Simulation summary

rhombohedral BaSr2Pt9 (R-3m, rhombohedral) by r²SCAN -> absorptive part of the interband relative permittivity at 0.5 eV 58, absorptive part of the interband relative permittivity at 0.75 eV 44, absorptive part of the interband relative permittivity at 1 eV 39, absorptive part of the interband relative permittivity at 1.25 eV 36, absorptive part of the interband relative permittivity at 1.5 eV 34, absorptive part of the interband relative permittivity at 2 eV 25
AuTa2S6 (C2/m) by r2SCAN+rVV10 -> interlayer distance in the bulk crystal 5.89 angstrom, minimum interatomic separation between neighbouring layers 3.45 angstrom
orthorhombic scandium digermanide (Cmcm, orthorhombic) by r2SCAN with the coupling to phonons -> Sommerfeld coefficient γ (r2SCAN, SOC-corrected where applicable) 3.91 mJ/(mol K²)
tetragonal LaScSb (I4/mmm, tetragonal), 121Sb Mössbauer spectrum by r2SCAN+rVV10 -> δIS (Sb, rel. to InSb) 1.69 mm/s, Sb quadrupole coupling constant -0.74 mm/s, antimony electric field gradient (Vzz) 1.68 ×10²¹ V/m², Sb-site field-gradient asymmetry parameter 0.00
Y5InN6 (P2/m), +0.8% biaxial strain in the (010) plane by HSE -> calculated energy gap 1.62 eV
orthorhombic Mg3Rh4Sn4 (Immm, orthorhombic) by r²SCAN -> Rh 4d partial density of states at the Fermi level per eV per Rh atom 0.59, Sn 5s partial density of states at the Fermi level per eV per Sn atom 0.076, Sn 5p partial density of states at the Fermi level per eV per Sn atom 0.45
rhombohedral NdCo12B6 (R-3m, rhombohedral), (11-20) surface plane, terminated by NdCo2B2 over 3 Co by r²SCAN -> workfunction 3.80 eV
monoclinic CdPt(PO4)2 (C2/m, monoclinic) by r²SCAN -> E above hull 11 meV atom⁻¹, crystal binding energy relative to isolated atoms 4.80 eV/atom, density 5.79 g/cm3, formation enthalpy with spin-orbit coupling -1.789 eV/atom